Calculated properties

[PET-OMAD-S (machine-learned potential)] Ag10In3SnSb2 (Pm, no. 6), neutral indium monovacancy (VIn) (next to 12 Ag), 32-atom cell, from the pure elements (remark: doubtful: a label or description may not fit the structure that was computed): defect formation energy = 0.59 eV
[PET-OMAD-S (machine-learned potential)] Ba2AuAg3Sn4 (P-4m2, no. 115), neutral barium monovacancy (VBa), 30-atom cell, from the pure elements: defect formation energy = 3.43 eV
[MACE-MPA-0 (machine-learned potential)] K4Ta3NbO12 (Im-3m, no. 229), neutral niobium-on-tantalum antisite defect (NbTa), 40-atom cell, from the pure elements: defect formation energy = 1.12 eV
[r²SCAN+D3(BJ)-ATM] Ag6GaAl (P4/mmm, no. 123), neutral oxygen interstitial (O_i), 32-atom cell, from the pure elements (remark: doubtful): defect formation energy = -1.57 eV
[r²SCAN+rVV10] AgBiGeTe3 (Imm2), neutral Ag vacancy, Ag-rich: defect formation energy = 0.12 eV
[r²SCAN] Cu2(PO4)F (C2/c, no. 15), neutral oxygen monovacancy (VO), site 8f at 0.18 0.09 0.4, O-rich: defect formation energy = 3.95 eV
[r²SCAN] Sr2Sc2O5 (C2/m), neutral O vacancy, site 4i at 0.15 0 0.55, O-rich (remark: Another defect let the crystal relax to a form that is 4 meV per atom lower, so the crystal is unstable at 0 K, and these numbers are for the undistorted form): defect formation energy = 6.59 eV
[r²SCAN+rVV10] In2TeSe4 (I4/m), neutral Te vacancy, Te-rich: defect formation energy = 1.80 eV